Simulation summary

trigonal GeO<sub>4</sub>Si [P321] was studied in PET-MAD-S 1.6+D3(BJ) (machine-learned potential), where its unit cell volume equals 195.8 Å³ and its number of formula units Z equals 2.